Computed values

Q: What does PBEsol give for Sb4O5S5 (space group P-1, no. 2)?
A: The unit cell volume (Z = 1) is 307.0 Å³.

Q: What does r2SCAN+rVV10 give for Hf2P (space group P-62m, no. 189)?
A: The unit cell volume (Z = 3) is 158.7 Å³.

Task: estimate the rMS-RPBEl result for AuPd2Zn (space group P4/mmm, no. 123).
Answer: unit cell volume (Z = 1) 60.48 Å³ and volume per atom 15.12 Å³

Q: What does r2SCAN give for In3GaTe6 (space group R3, no. 146)?
A: The unit cell volume (hexagonal axes, 30 atoms) is 946.2 Å³.

Task: estimate the PBEsol result for Ba3Sr3S2Se4 (space group C2, no. 5).
Answer: unit cell volume (24 atoms) 750.9 Å³ and volume per atom 31.29 Å³

Task: estimate the HSE12s result for LiMoOsAl (space group F-43m, no. 216).
Answer: unit cell volume 215.8 Å³ and number of formula units Z 4

Task: estimate the PBE result for Gd2Pt17 (space group P-6m2, no. 187).
Answer: unit cell volume (19 atoms) 342.6 Å³ and volume per atom 18.03 Å³

Task: estimate the r2SCAN result for Li3Ga3SiTe4S4 (space group P-4, no. 81).
Answer: unit cell volume (15 atoms) 381.9 Å³

Q: What does r2SCAN give for MgHfPt2Al2 (space group P-3m1, no. 164)?
A: The unit cell volume is 99.06 Å³ and the number of formula units Z is 1.

Task: estimate the r2SCAN+rVV10 result for CaYBiS4 (space group P2/m, no. 10).
Answer: unit cell volume 177.7 Å³ and number of atoms in the cell 7

Q: What does r2SCAN-L give for BiAlO3 (space group Cm, no. 8)?
A: The unit cell volume (Z = 2) is 119.3 Å³.

Task: estimate the r2SCAN result for ReRh2Pt2 (space group I4/mmm, no. 139).
Answer: unit cell volume (Z = 2) 145.1 Å³ and volume per atom 14.51 Å³

Task: estimate the r2SCAN result for Ag2FeTeO6 (space group P1, no. 1).
Answer: unit cell volume 128.9 Å³ and number of atoms in the cell 10

Q: What does MACE-MPA-0+D3(BJ) (machine-learned potential) give for Pb2SnTiO6 (space group P4/mmm)?
A: The unit cell volume is 130.0 Å³ and the number of atoms in the cell is 10.

Q: What does PBEsol give for In6P5As (space group Cm, no. 8)?
A: The unit cell volume (24 atoms) is 617.0 Å³.

Q: What does r2SCAN give for CsRbZrF6 (space group F-43m)?
A: The unit cell volume (36 atoms) is 742.3 Å³ and the volume per atom is 20.62 Å³.

Q: What does PBEsol give for RaIrPtO6 (space group P312, no. 149) (remark: doubtful)?
A: The unit cell volume is 139.7 Å³ and the number of formula units Z is 1.

Task: estimate the PET-OMat-S (machine-learned potential) result for SnAl7 (space group P4/mmm, no. 123).
Answer: unit cell volume (8 atoms) 145.1 Å³

Q: What does r2SCAN+D3(BJ)-ATM give for zincite (ZnO)?
A: The unit cell volume is 46.92 Å³ and the number of atoms in the cell is 4.

Task: estimate the r2SCAN result for La5Pt2Bi (space group I4/mcm, no. 140).
Answer: unit cell volume (Z = 4) 976.3 Å³ and volume per atom 30.51 Å³

Task: estimate the PET-OMat-S (machine-learned potential) result for Pb5CdSe6 (space group C2/m, no. 12).
Answer: unit cell volume 695.2 Å³ and number of formula units Z 2

Q: What does revTPSS give for Mg2SSe (space group R-3m, no. 166)?
A: The unit cell volume (hexagonal axes) is 229.2 Å³ and the number of formula units Z is 3.

Q: What does PET-OMat-S (machine-learned potential) give for PbZn2CdSe2Te2 (space group Cm, no. 8) (remark: doubtful: this method may have relaxed the cell to another structure than the given one)?
A: The unit cell volume (16 atoms) is 488.8 Å³ and the volume per atom is 30.55 Å³.

Task: estimate the PBEsol result for Co4GeSi (space group P4/mmm, no. 123).
Answer: unit cell volume 73.65 Å³, number of atoms in the cell 6 and volume per atom 12.28 Å³